| Compound | Symmetry | Functional | Remark | Total spin moment [μB/formula unit] |
|---|---|---|---|---|
| ThZrI8 | I-4 | r2SCAN+rVV10 | - | 0.00 |
| orthorhombic Mn3Ru3Ge2 | Amm2 | vdW-DF-cx | another spin order may be lower | 7.36 |
| orthorhombic LiBaMgSbTe | Pnma | HSE06+D3 | - | 0.00 |
| LiScSi2O6 clinopyroxene | C2/c | r2SCAN | - | 0.00 |